{"compound": "triclinic C12H19N5O2", "space_group": "P-1, no. 2", "method": "r²SCAN+rVV10", "average Bader volume of C [Å^3]": 7.6, "average Bader volume of H [Å^3]": 6.1, "average Bader volume of O [Å^3]": 14.6, "average Bader volume of N [Å^3]": 11.6}
{"compound": "orthorhombic MgCaBaSb2", "space_group": "Cmc2_1, no. 36", "method": "r²SCAN+rVV10", "upper limit on the depth of the polar energy well [meV per atom]": 39.4, "total-energy difference E(nonpolar reference) − E(polar) [meV per atom]": 39.4}
{"compound": "PbCdSTe", "space_group": "R3m", "method": "BEEF-vdW", "remark": "without LO-TO splitting", "maximum zone-center phonon frequency (no LO-TO splitting) [1/cm]": 210}
{"compound": "Nb8Fe", "space_group": "Fmmm", "system": "(001) surface, 13.6 Å film", "method": "r²SCAN+rVV10", "work function φ [eV]": 4.72}